First-principles data

Q: What does DFT-r2SCAN give for SnAu4Ba [F-43m, #216]?
A: The volumetric mass density is 12.80 g/cc, the average nearest-neighbor distance is 3.039 Å, the lattice parameter a is 8.153 Å and the mean bond length between the Ba site and its 16 nearest neighbours is 3.419 Å.

Q: What does r²SCAN+rVV10 give for amorphous Si0.46Te0.54 (remark: a learned potential made the glass)?
A: The specific mass is 4.18 g/cc.

Q: What does r²SCAN+rVV10 give for Tl2HgTe [P4/mmm, #123]?
A: The volumetric mass density is 10.15 g/cc, the cohesive energy Ec is 2.18 eV per atom and the total density of states (TDOS) at EF is 0.215 per eV per atom.

Task: estimate the DFT-r2SCAN result for V5MnCoN7 [P3m1, #156] (non-spin-polarized).
Answer: volumetric mass density 6.66 g/cc, cohesive energy Ec 5.58 eV per atom and total density of states (TDOS) at EF 0.331 per eV per atom